With r2SCAN, we obtain for tetragonal TaVW₄ [P4/mmm] a distance to the convex hull of 15 meV atom⁻¹, a cohesive energy of the solid of 7.51 eV/atom, an electronic DOS g(EF) of 0.40 per eV per atom, a Sommerfeld parameter γ from the bare DOS at EF of 5.64 mJ/(mol K²), a mass density of 17.03 g/cm^3 and an energy of formation including the spin-orbit interaction of -0.084 eV/atom.
With r²SCAN+rVV10, we obtain for trigonal Y₃Sb₂Te [P-3m1] a distance to the convex hull of 9 meV atom⁻¹, a cohesive energy of the solid of 5.02 eV/atom, an electronic DOS g(EF) of 0.28 per eV per atom, a Sommerfeld parameter γ from the bare DOS at EF of 4.02 mJ/(mol K²), a mass density of 6.00 g/cm^3 and an energy of formation including the spin-orbit interaction of -1.495 eV/atom.
Calculations on CaPd3S4 [Pm-3n] with r2SCAN yield a distance to the convex hull of 31 meV atom⁻¹, a cohesive energy of the solid of 4.21 eV/atom, an electronic DOS g(EF) of 0.04 per eV per atom, a Sommerfeld parameter γ from the bare DOS at EF of 0.72 mJ/(mol K²) and a mass density of 5.48 g/cm^3.
With PBEsol+DMFT, we obtain for tetragonal NbCoGa₂ [P4/mmm] (ε_[100] = -2%, uniaxial) an electronic specific-heat coefficient γ of 10.196 mJ/(mol K²).
With r²SCAN, harmonic, at constant volume, we obtain for tetragonal Ti₃O₄ [I4/mmm] a CV(298 K) from r2SCAN harmonic phonons of 132.3 J/(mol K).
With r2SCAN, we obtain for cubic ZrPdCuZn [F-43m] a distance to the convex hull of 65 meV atom⁻¹, a cohesive energy of the solid of 4.21 eV/atom, an electronic DOS g(EF) of 0.70 per eV per atom, a Sommerfeld parameter γ from the bare DOS at EF of 6.56 mJ/(mol K²) and a mass density of 8.69 g/cm^3.
With PET-OMAD-S (machine-learned potential), we obtain for TiNbCN [P4/mmm] a frequency of the lowest Γ-point optical mode (negative values denote imaginary frequencies) of 206.9 cm⁻¹, an average linear CTE at 300 K of 3.901 10⁻⁶/K, a linear thermal expansivity normal to the c-axis at 300 K of 4.322 10⁻⁶/K, an αc at 300 K of 3.059 10⁻⁶/K, a Grüneisen constant γ at 300 K of 1.082 and a Cp(300 K) of 74.96 J/(mol K).
Calculations on tetragonal SrMoAsO₂ [P4/mmm] with PBEsol+DMFT yield an electronic specific-heat coefficient γ of 5.490 mJ/(mol K²).